Computed values

Q: What does rVV10 give for Bi₄S₃ (space group No. 166) (remark: without LO-TO splitting)?
A: The ω_max(Γ) is 233 cm⁻¹.

Q: What does DFT (PBEsol) give for Li₃SeO₄F (space group No. 215) (remark: without LO-TO splitting)?
A: The ω_max(Γ) is 844 cm⁻¹.

Q: What does SevenNet-0 (machine-learned potential) give for GeTiN₂O (space group No. 107) (remark: without LO-TO splitting)?
A: The ω_max(Γ) is 802 cm⁻¹.

Task: estimate the DFT (r2SCAN) result for CaS₂ (space group No. 140) (remark: without LO-TO splitting).
Answer: ω_max(Γ) 494 cm⁻¹

Q: What does SevenNet-l3i5 (machine-learned potential) give for NdGa₂Sb (space group No. 123) (remark: without LO-TO splitting)?
A: The ω_max(Γ) is 118 cm⁻¹.

Task: estimate the DFT (PBEsol) result for Ti₂Mo₂C₃ (space group No. 12) (biaxially strained by +0.75% in the (001) plane) (remark: without LO-TO splitting).
Answer: ω_max(Γ) 730 cm⁻¹

Task: estimate the DFT (PBEsol) result for Ba2VO4 (space group I4/mmm) (remark: without LO-TO splitting).
Answer: ω_max(Γ) 494 cm⁻¹

Task: estimate the DFT (r2SCAN) result for half-Heusler YNiBi (space group No. 216) (biaxially strained by -2% in the (001) plane) (remark: without LO-TO splitting).
Answer: ω_max(Γ) 194 cm⁻¹

Q: What does hybrid DFT (HSE06) give for Pt₃Cu (space group No. 139) (same cell size and shape as Co₃Cu) (remark: without LO-TO splitting)?
A: The ω_max(Γ) is 302 cm⁻¹.

Q: What does SOGGA give for Y2B (space group R-3m) (remark: without LO-TO splitting)?
A: The ω_max(Γ) is 443 cm⁻¹.

Q: What does DFT (r2SCAN) give for ZnMnGa₄S₈ (space group No. 5) (remark: without LO-TO splitting)?
A: The ω_max(Γ) is 371 cm⁻¹.

Q: What does SevenNet-0 (machine-learned potential) give for Ti₃Pt (space group No. 223) (at 4.5 gigapascals) (remark: without LO-TO splitting)?
A: The ω_max(Γ) is 223 cm⁻¹.